Computed values

Ag2MgSnTe4 [I-42m, No. 121], free holes by r2SCAN + spin-orbit coupling (remark: The undoped crystal's own electrons and holes change the coefficient by 10 μV/K or more up to 10¹⁹ per cm³ at 600 K and up to 10¹⁹ at 900 K, and the second set's often at heavier doping and lower temperature too. Those values, of which some even have their sign reversed, hang on the gap, and on giving electrons and holes the same relaxation time. r2SCAN usually makes a gap too narrow. HSE06 gives these bands a gap of 0.64 eV) => Seebeck coefficient at 900 K and a carrier concentration of 1e+18 cm⁻³ -49 uV/K, Seebeck coefficient at 900 K and a carrier concentration of 1e+19 cm⁻³ 127 uV/K, Seebeck coefficient at 900 K and a carrier concentration of 1e+20 cm⁻³ 246 uV/K, Seebeck coefficient at 900 K and a carrier concentration of 1e+21 cm⁻³ 117 uV/K
C12H10BiCl3N2 [P-1, No. 2] by r2SCAN+rVV10 => modulus of rigidity 9.4 GPa, E-modulus 24.3 GPa, Poisson ratio 0.30, ρ_calc 2.45 g/cm³, K 13.6 GPa, universal anisotropy factor A_U 17
melt-quenched amorphous La20Al20O60 by r2SCAN+rVV10 (remark: a learned potential made the glass; this method failed its lab check; its conductivities tend to be low) => κ_AF at 600 K 0.895 W/m·K
LaIr2Zn2 [I4/mmm, No. 139] by MACE-MPA-0 (machine-learned potential) => cell volume per atom 19 Å^3/atom